Calculated properties

Cs3SbAsI9 (space group P3m1, #156) by PBE => unit-cell volume (14 atoms) 663.7 Å³
Cd2SSe (space group P-4m2) by MACE-MPA-0 (machine-learned potential) => unit cell volume 112.8 Å³, number of atoms in the cell 4
BaPoO3 (space group P21/m) by r2SCAN => volume of the conventional unit cell 192.5 Å³, number of atoms in the cell 10
ordered Mg0.5Zn0.5CN2 (space group I212121, #24) by r2SCAN => unit cell volume 429.2 Å³, number of atoms in the cell 32
Sn5Pb3Si2 (space group Imm2) by SevenNet-0 (machine-learned potential) (remark: doubtful: it relaxed to a cell whose proportions differ from the given one's by over 8%) => conventional cell volume 699.3 Å³, number of formula units Z 2
CoPtNi6Si8 (space group Pm) by MACE-MPA-0 (machine-learned potential) => unit cell volume (Z = 1) 198.9 Å³, volume per atom 12.43 Å³
InAuO (space group Cmme, #67) by MACE-MPA-0 (machine-learned potential) => volume of the unit cell 258.8 Å³, number of formula units Z 4, volume per atom 21.56 Å³
vacancy-ordered double perovskite Cs2SnBr6 by N12 => conventional cell volume 1379 Å³, number of atoms in the cell 36
SrCaZnGa (space group F-43m, #216) by r2SCAN => unit cell volume 428.5 Å³, number of atoms in the cell 16
ordered Ta0.25Nb0.75Sb (space group Pmm2, #25) by PET-MAD-S 1.6 (machine-learned potential) => unit cell volume (8 atoms) 171.2 Å³
CrB-type CaSi (space group Cmcm) by r²SCAN+rVV10 => unit cell volume (Z = 4) 188.0 Å³
Zr2Ge (space group P4/nmm, #129) by BEEF-vdW => volume of the unit cell 122.1 Å³, number of atoms in the cell 6
ZnSnO3 (space group P2/c, #13) by MACE-MPA-0 (machine-learned potential) => volume of the conventional unit cell (20 atoms) 233.8 Å³
InGaAsSb (space group Pmm2, #25) by N12 => unit cell volume 226.9 Å³, number of formula units Z 2
MgNiCo3O8 (space group R-3m, #166) by r²SCAN+U => conventional cell volume (hexagonal axes) 409.5 Å³, number of atoms in the cell 39
Cd2Hf2(CN2)3N2 (space group R-3m, #166) by r2SCAN => volume of the unit cell (hexagonal axes) 572.4 Å³, number of formula units Z 3
Nb3Au (space group Pm-3n, #223) by SevenNet-0 (machine-learned potential) => unit-cell volume 145.4 Å³, number of formula units Z 2
VRh2 (space group Cmcm, #63) by r2SCAN => cell volume V (12 atoms) 161.7 Å³
Mn2ScO5 (space group Cmcm) by r2SCAN => cell volume V 364.8 Å³, number of formula units Z 4
Co3Pd (space group Pmmn, #59) by PBEsol => volume of the conventional unit cell 92.56 Å³, number of atoms in the cell 8
zincblende AlP (space group F-43m, #216) by GFN1-xTB (tight binding) => cell volume (Z = 4) 172.0 Å³
ordered In0.2Ga0.8As0.6P0.4 (space group R3m, #160) by r2SCAN => volume of the unit cell (hexagonal axes) 684.4 Å³, number of atoms in the cell 30
CuMn2O3 (space group I4/mmm) by PBE => unit-cell volume 124.2 Å³, number of formula units Z 2
Hg2Zn3S3Se2 (space group R3m) by r2SCAN => unit cell volume (hexagonal axes) 695.4 Å³, number of atoms in the cell 30
Bi6CdS8I4 (space group P-1, #2) by r²SCAN+rVV10 => cell volume 579.5 Å³, number of formula units Z 1
Cu2InBS4 (space group I-4, #82) by r2SCAN => conventional cell volume 279.4 Å³, number of atoms in the cell 16
Sc2F3Cl3 (space group P-6m2, #187) by PBEsol => conventional cell volume 122.0 Å³, number of formula units Z 1, volume per atom 15.25 Å³
La3RuGa2Zn3 (space group P-62m, #189) by PBEsol => cell volume V (9 atoms) 188.8 Å³, volume per atom 20.97 Å³
Sb2TeSe2 (space group Pnma, #62) by r²SCAN+rVV10 => unit cell volume (Z = 4) 615.6 Å³
CaBiBS4 (space group C2/m, #12) by PET-OMat-S+D3(BJ) (machine-learned potential) => cell volume V (28 atoms) 616.8 Å³
IrCu (space group Pm-3m, #221) by PBEsol => conventional cell volume 25.44 Å³, number of formula units Z 1
Hf3NiGe3 (space group C2/m, #12) by r2SCAN => conventional cell volume (Z = 4) 471.8 Å³